Computed values

compound; symmetry; method; result
Mn8GaGe3; #38; r2SCAN meta-GGA; "volume of the conventional unit cell 371.3 Å³; number of formula units Z 2"
Ta3Ni; #221; EAM (force field); "volume of the unit cell (Z = 1) 60.65 Å³; volume per atom 15.16 Å³"
AgHgVO4; #15; r2SCAN meta-GGA; "volume of the conventional unit cell 415.2 Å³; number of formula units Z 4; volume per atom 14.83 Å³"
KCu2TaSe4; #40; r2SCAN+rVV10; volume of the conventional unit cell (Z = 4) 810.2 Å³
MgPtO3; #63; r2SCAN+D3(BJ); "cell volume V (20 atoms) 200.3 Å³; volume per atom 10.02 Å³"
rutile hafnium oxide; #136; r2SCAN+U; "volume of the unit cell (6 atoms) 75.36 Å³; volume per atom 12.56 Å³"
AgCuAl2Te4; #82; HSE06+D3; cell volume V (Z = 2) 443.8 Å³
Zr2PSeS; #10; HSE06+D3(BJ); "conventional cell volume 203.0 Å³; number of formula units Z 2"
Pt2Te; #194; DFT (PBEsol); "unit-cell volume 115.0 Å³; number of atoms in the cell 6; volume per atom 19.17 Å³"
PtSi; P4/nmm; PET-OMAD-S (machine-learned potential); cell volume (4 atoms) 57.65 Å³
MgScS2; #166; AM05; "unit cell volume (hexagonal axes) 207.4 Å³; number of formula units Z 3"
Rb2Pt4SeS5; #8; DFT (PBEsol); "unit cell volume 584.4 Å³; number of formula units Z 2"
Cu2CdSiO4; #164; SevenNet-0 (machine-learned potential); "unit cell volume 97.12 Å³; number of formula units Z 1"
In4Al2P3SbAs2; #146; DFT (PBEsol); "unit cell volume (hexagonal axes) 927.9 Å³; number of atoms in the cell 36"
Na2TlInI4; #74; PET-MAD-S 1.6 (machine-learned potential); "unit cell volume 1212 Å³; number of atoms in the cell 32"
TaMoN2; #187; MACE-MPA-0 (machine-learned potential); volume of the conventional unit cell (Z = 1) 42.05 Å³
CsPd2BiSb; I4mm; DFT (PBE); unit cell volume (Z = 2) 319.7 Å³
SnV3Br8; #166; r2SCAN+U+rVV10; "volume of the unit cell (hexagonal axes) 1011 Å³; number of atoms in the cell 36; volume per atom 28.07 Å³"
KMgSb; #129; r2SCAN+rVV10; "unit cell volume 188.2 Å³; number of formula units Z 2"
claudetite (arsenic trioxide); #14; r2SCAN+rVV10; "unit cell volume (Z = 4) 305.6 Å³; volume per atom 15.28 Å³"
Ge3Te2O12; P21/c; HSE06 hybrid DFT; "volume of the unit cell 924.1 Å³; number of formula units Z 4"
Tl2GeTe4; Pnma; r2SCAN+rVV10; "unit cell volume 934.6 Å³; number of atoms in the cell 28"
Ni4SnAs3; #44; r2SCAN meta-GGA; volume of the conventional unit cell (16 atoms) 235.4 Å³
Nb2CN; #44; SOGGA; "volume of the conventional unit cell (Z = 2) 86.86 Å³; volume per atom 10.86 Å³"
Y2Ir2In; #71; mBEEF; "unit cell volume (Z = 2) 212.7 Å³; volume per atom 21.27 Å³"
CoAlF6; #148; r2SCAN meta-GGA; "cell volume (hexagonal axes) 270.4 Å³; number of atoms in the cell 24; volume per atom 11.26 Å³"
hexagonal CsMgCl3; P63/mmc; PET-MAD-S 1.6 (machine-learned potential); "unit-cell volume 285.9 Å³; number of formula units Z 2"
Li2LuAlO4; #121; r2SCAN meta-GGA; volume of the conventional unit cell (Z = 2) 160.7 Å³
H2CdO2; #164; PET-OMAD-S+D3(BJ) (machine-learned potential); "volume of the unit cell 47.15 Å³; number of formula units Z 1"
Zr3BN; #63; r2SCAN meta-GGA; unit-cell volume (20 atoms) 300.6 Å³
ZnCdHg4S2Se4; #8; PET-MAD-S 1.6 (machine-learned potential); "unit-cell volume (Z = 2) 649.3 Å³; volume per atom 27.05 Å³"
Li2BaGa2; #139; DFT (PBEsol); "unit cell volume 232.2 Å³; number of atoms in the cell 10"